Calculations on I-42d CuPN2(110) on Cc BiScO3(010) with r²SCAN+rVV10 yield an interfacial work of separation of 2.14 J/m2 and a shortest nearest-neighbor distance across the interface of 1.57 angstrom.
With r²SCAN, we obtain for Nb12MoAl3 [Pmmm] an unscreened Drude plasma energy of 2.96 eV, a minimum principal-axis bare plasma energy ħω_p,min of 2.77 eV, an energy of the lowest-lying plasmon of 20.03 eV, a negative of the ratio of the real to the imaginary part of the permittivity at 633 nm of 0.26, an opaque-surface solar absorptance α_sol of 33 % and a daylight transmittance of a 10 nm film of 16 %.
Calculations on titanium tritelluride [P2_1/m] with r²SCAN+rVV10 yield a bulk interlayer spacing of 9.88 angstrom and a d_min (interlayer, atom to atom) of 4.12 angstrom.
Calculations on a bismuth antisite on the tungsten site (BiW) in Aurivillius-phase Bi2W2O9 [Pbcn] with r²SCAN with HSE06 band edges yield a trap level E_t − E_v (-1/0) of 0.70 eV and a trap depth E_c − E_t (-1/0) of 2.87 eV.
Calculations on Li3YBr4Cl2 [C2] with r²SCAN+rVV10 shifted to the HSE06 gap yield a direct absorption onset at α = 1 μm⁻¹ of 5.63 eV, a theoretical absorption onset energy minus bandgap of 0.32 eV, a direct absorption onset at α = 10 μm⁻¹ of 5.87 eV, a direct optical absorption coefficient α at λ = 589 nm of 0.00 per μm and an ideal solar cell efficiency η (thickness L = 0.5 μm, direct absorption) of 0.0 %.
Calculations on C44H32 [P-1] with r²SCAN+rVV10 shifted to the HSE06 gap yield a RI (long-wavelength limit) of 2.27, a high-frequency dielectric constant ε_∞ of 5.16, a birefringence in the long-wavelength limit of 1.293, an optical birefringence at 589 nm of 0.937 and a direct absorption onset at α = 1 μm⁻¹ of 1.50 eV.
Calculations on Rb2SeCl4 [I4/mmm] with r²SCAN+rVV10 yield an electron occupation of the 4p subshell per rubidium atom of 6.0, a barycentre of the filled part of the Rb 4p band referenced to the valence band edge E_v of -9.63 eV, an electron occupation of the 4p subshell per selenium atom of 3.7, an electron occupation of the 3p subshell per chlorine atom of 5.5 and a barycentre of the filled part of the Cl 3p band referenced to the valence band edge E_v of -2.42 eV.
Calculations on AgHg2BS4 [Pmn2_1] with r²SCAN yield a most intense Raman peak of 266 cm-1, a percentage contribution of the strongest mode to the total integrated Raman intensity of 16, an absolute Raman scattering efficiency of the strongest line of 2700 ×10⁻⁹ per cm per sr, a total Raman efficiency S_tot of 17000 ×10⁻⁹ per cm per sr and an average high-frequency dielectric constant ε_∞ of 8.05.